Q: What does HSE06 hybrid DFT give for Cu2CdGeS2Te2 in Fmm2?
A: The lattice parameter a is 8.222 Å, the b is 8.365 Å, the unit-cell parameter c is 11.29 Å, the D_calc is 5.402 g cm⁻³, the average nearest-neighbor distance is 2.415 Å and the shortest Cd–neighbor distance in the first coordination shell is 2.639 Å.

Q: What does DFT (PBEsol) give for V6C3N in R3?
A: The formation energy is -0.73 eV atom⁻¹.

Task: estimate the r2SCAN meta-GGA result for PbAs2O6 in P-31m.
Answer: hole effective mass in the ab plane 0.97 mₑ and m_h* (∥ c) 0.39 mₑ

Task: estimate the r2SCAN50+SOC result for La2Pd2O5 in P42/m (+4.5% shear strain between [001] and [110]).
Answer: computed bandgap energy 6.57 eV

Q: What does MS-B86bl give for RuCu in Pm-3m?
A: The average volume per atom is 12.5 Å3/atom.

Q: What does HSE06 hybrid DFT give for ordered GaSe0.75S0.25 in P6_3mc?
A: The computed bandgap energy is 1.98 eV.

Q: What does r2SCAN meta-GGA give for RbK2AgO2 in Pnnm?
A: The nearest-neighbour bond length d(Ag–O) is 2.02 Å, the nearest-neighbour bond length d(K–O) is 2.57 Å and the nearest-neighbour bond length d(Rb–O) is 2.99 Å.

Task: estimate the HSE06 hybrid DFT result for the radium difluoride(110) surface in Fm-3m (d_slab = 4.5 Å).
Answer: computed bandgap energy 7.04 eV